DFT results

monoclinic LaV₃O₉ (P2₁/m), fluorine substitutional on oxygen, site 4f at 0.28 0.11 0.78, in the growth that favours it most
functional: r2SCAN with HSE06 band edges
formation energy at the VBM for charge state +1: -2.11 eV
formation energy at the VBM for charge state 0: 0.33 eV
formation energy at the VBM for charge state -1: 4.49 eV